| compound | symmetry | functional | result |
|---|---|---|---|
| PdIn | Pm-3m | GGA-PBE | volume of the unit cell (Z = 1) 36.68 Å³ |
| gamma′-TiCo3 | - | r2SCAN meta-GGA | conventional cell volume 46.08 Å³; number of formula units Z 1 |
| InAl4Bi2Sb3 | R3m | HSE06+D3 | volume of the conventional unit cell (hexagonal axes, 30 atoms) 903.3 Å³ |
| PbIn2O5 | Pnma | r2SCAN meta-GGA | conventional cell volume (32 atoms) 421.8 Å³ |
| CdSiMoO6 | P312 | PET-OMat-S+D3(BJ) (machine-learned potential) | conventional cell volume (Z = 1) 102.5 Å³; volume per atom 11.39 Å³ |
| SrAuCuGe2 | I-4m2 | r2SCAN meta-GGA | cell volume V (Z = 2) 199.6 Å³; volume per atom 19.96 Å³ |
| MgZr6Sn | P-6m2 | MS-B86bl | cell volume V (Z = 1) 179.0 Å³; volume per atom 22.38 Å³ |
| TiWO4 | Pc | MACE-MPA-0 (machine-learned potential) | cell volume (12 atoms) 129.6 Å³ |
| ZrV2C2 | R-3m | OFR2 | unit cell volume (hexagonal axes, 15 atoms) 175.7 Å³ |
| TiSiC2 | P3m1 | GGA-PBEsol | cell volume 92.68 Å³; number of formula units Z 2 |
| MoPt2Se4Te2 | C2/m | r2SCAN+rVV10 | unit cell volume 419.2 Å³; number of formula units Z 2 |
| ZrAuAl | P-6m2 | DFT-LDA | cell volume (Z = 1) 53.21 Å³; volume per atom 17.74 Å³ |